Simulation summary

With MACE-MPA-0 (machine-learned potential), we obtain for BeReN2 (P63/mmc) a unit-cell volume (8 atoms) of 66.74 Å³. With r2SCAN, we obtain for tetragonal EuRhGe₃ (No. 107) a volume of the conventional unit cell (Z = 2) of 195.3 Å³ and a volume per atom of 19.53 Å³. Calculations on Pd6AuBi (Fm-3m) with r2SCAN yield a volume of the unit cell (32 atoms) of 521.3 Å³ and a volume per atom of 16.29 Å³. Calculations on monoclinic BaSrCaPbSe₄ (No. 10) with MACE-MPA-0 (machine-learned potential) yield a cell volume V of 251.9 Å³ and a number of atoms in the cell of 8. With PBEsol, we obtain for face-centered tetragonal In a cell volume V (2 atoms) of 51.51 Å³. Calculations on tetragonal RuAl₂ (No. 139) with r2SCAN yield a unit-cell volume of 82.14 Å³, a number of atoms in the cell of 6 and a volume per atom of 13.69 Å³. With r²SCAN+rVV10, we obtain for RbMnFeSe3 (Ama2) a unit-cell volume of 644.9 Å³, a number of atoms in the cell of 24 and a volume per atom of 26.87 Å³. Calculations on orthorhombic AuCa (No. 63) with PET-MAD-S 1.6 (machine-learned potential) yield a cell volume of 224.5 Å³ and a number of atoms in the cell of 8. Calculations on thortveitite-type Sc2Ge2O7 (C2/m) with LAK yield a volume of the unit cell of 281.0 Å³, a number of formula units Z of 2 and a volume per atom of 12.77 Å³. With LDA, we obtain for cubic Cr₃Si (No. 225) a cell volume of 174.1 Å³ and a number of formula units Z of 4. Calculations on Ni3Pb2S2 (R-3m) with PBEsol yield a volume of the conventional unit cell (hexagonal axes) of 361.0 Å³, a number of atoms in the cell of 21 and a volume per atom of 17.19 Å³. Calculations on Sr3CaGe2S8 (C2) with PBEsol yield a conventional cell volume of 741.3 Å³, a number of formula units Z of 2 and a volume per atom of 26.47 Å³. With PET-OMat-S (machine-learned potential), we obtain for chalcopyrite CdGeAs₂ a cell volume of 422.6 Å³, a number of formula units Z of 4 and a volume per atom of 26.41 Å³. Calculations on monoclinic NaLiMg₂I₆ (No. 8) with r2SCAN yield a unit-cell volume of 754.9 Å³ and a number of atoms in the cell of 20. Calculations on orthorhombic HfTi₂SiO₈ (No. 35) with r²SCAN+D3(BJ)-ATM yield a unit cell volume (Z = 2) of 244.7 Å³. With r²SCAN+rVV10, we obtain for triclinic Cs₂Li₂Al₃Cl₁₃ (No. 1) a unit cell volume (20 atoms) of 536.2 Å³. Calculations on ilmenite AgSbO3 (R-3) with PBE yield a unit-cell volume (hexagonal axes, 30 atoms) of 433.5 Å³. With r²SCAN+U, we obtain for triclinic Ca₁₆InV₁₅O₄₈ (No. 2) a volume of the conventional unit cell (80 atoms) of 871.2 Å³. Calculations on KTiIO6 (P312) with r²SCAN+rVV10 yield a volume of the unit cell (Z = 1) of 134.2 Å³. With r²SCAN+rVV10, we obtain for orthorhombic Tl₂Mn₃S₄ (No. 72) a unit cell volume of 823.7 Å³ and a number of formula units Z of 4. Calculations on tetragonal Cs₂NiPdF₆ (No. 123) with r²SCAN+U yield a volume of the conventional unit cell of 157.1 Å³ and a number of atoms in the cell of 10. Calculations on rhombohedral SnP₂S₆ (No. 146) with r2SCAN yield a conventional cell volume (hexagonal axes, 27 atoms) of 647.5 Å³ and a volume per atom of 23.98 Å³. With vdW-DF3-opt2, we obtain for HfPt2Se6 (R-3) a volume of the conventional unit cell (hexagonal axes, Z = 3) of 619.4 Å³ and a volume per atom of 22.94 Å³. Calculations on tetragonal NaLiIn₂Se₄ (No. 82) with PET-OMAD-S+D3(BJ) (machine-learned potential) yield a cell volume of 431.5 Å³ and a number of formula units Z of 2. With r2SCAN, we obtain for hexagonal Hf₆FeSe₂ (No. 189) a unit cell volume of 167.8 Å³, a number of atoms in the cell of 9 and a volume per atom of 18.65 Å³. Calculations on rhombohedral CdHg₂Zn₂S₅ (No. 160) with PBEsol yield a volume of the unit cell (hexagonal axes) of 1365 Å³, a number of formula units Z of 6 and a volume per atom of 22.75 Å³. With PET-OMat-S (machine-learned potential), we obtain for trigonal Pd₂HgTe₃ (No. 164) a volume of the conventional unit cell (Z = 2) of 306.8 Å³. With HSE06, we obtain for trirutile Bi₂MgO₆ a unit cell volume of 226.1 Å³ and a number of atoms in the cell of 18. With EAM (force field), we obtain for trigonal MgPd₃Au₂ (No. 164) a unit cell volume (Z = 1) of 99.40 Å³. Calculations on NiPtAu2 (P2/m) with PBEsol yield a unit cell volume of 60.00 Å³ and a number of atoms in the cell of 4. Calculations on tetragonal RuIr₂Cu₂Al₄ (No. 119) with SevenNet-0 (machine-learned potential) yield a cell volume V of 290.2 Å³, a number of atoms in the cell of 18 and a volume per atom of 16.12 Å³. Calculations on rhombohedral Th₈Tc₃Te₄S (No. 166) with r²SCAN+rVV10 yield a unit cell volume (hexagonal axes) of 1392 Å³ and a number of formula units Z of 3.